Calculated properties

D022 NbPd3 (#139); r2SCAN; phonon energy at which the cumulative resistivity at 77 K reaches 50% of its total 17 meV
Ir2 Mg1 Rh1 (#44); PBEsol + SOC; phonon energy at which the cumulative resistivity at 77 K reaches 50% of its total 16 meV
MoPt2-type WPt2; PBEsol + SOC; phonon energy at which the cumulative resistivity at 77 K reaches 50% of its total 15 meV
A15 Nb3Si; r2SCAN; phonon energy at which the cumulative resistivity at 77 K reaches 50% of its total 15 meV
rock salt lanthanum monotelluride; PBEsol + SOC; phonon energy at which the cumulative resistivity at 77 K reaches 50% of its total 8.9 meV
Cu16 Mg6 Si7 (#225); r2SCAN; phonon energy at which the cumulative resistivity at 77 K reaches 50% of its total 15 meV
LaRh2Si2 (I4/mmm); r2SCAN; phonon energy at which the cumulative resistivity at 77 K reaches 50% of its total 14 meV
Pt2Mo-type VNi2; r2SCAN; phonon energy at which the cumulative resistivity at 77 K reaches 50% of its total 20 meV
Al1 Co2 Si2 (#164); r2SCAN; phonon energy at which the cumulative resistivity at 77 K reaches 50% of its total 25 meV
Pt1 Sb1 Se1 (#198); PBEsol + SOC; phonon energy at which the cumulative resistivity at 77 K reaches 50% of its total 9.4 meV
ScZr3N4 (Pm-3m); r2SCAN; phonon energy at which the cumulative resistivity at 77 K reaches 50% of its total 22 meV
Cl1 H1 Lu1 (#166); r2SCAN; phonon energy at which the cumulative resistivity at 77 K reaches 50% of its total 10 meV
In1 Ta2 Ti2 (#139); PBEsol + SOC; phonon energy at which the cumulative resistivity at 77 K reaches 50% of its total 13 meV
Pt2Si (I4/mmm); PBEsol + SOC; phonon energy at which the cumulative resistivity at 77 K reaches 50% of its total 9.3 meV
tetragonal yttrium dicarbide; r2SCAN; phonon energy at which the cumulative resistivity at 77 K reaches 50% of its total 14 meV
In2 Ir1 Nd1 (#63); r2SCAN; phonon energy at which the cumulative resistivity at 77 K reaches 50% of its total 8.9 meV
Ni4 P2 Y1 (#136); r2SCAN; phonon energy at which the cumulative resistivity at 77 K reaches 50% of its total 19 meV
CaRhSn2 (Cmcm); r2SCAN; phonon energy at which the cumulative resistivity at 77 K reaches 50% of its total 11 meV